Calculated properties

B1 Cu1 F5 (space group P2_1); r²SCAN; conventional cell volume: 194.5 Å³; number of formula units Z: 2; volume per atom: 13.89 Å³
Ba1 Hg1 Sn1 Sr1 (space group F-43m); PET-OMAD-S (machine-learned potential); conventional cell volume (Z = 4): 535.5 Å³; volume per atom: 33.47 Å³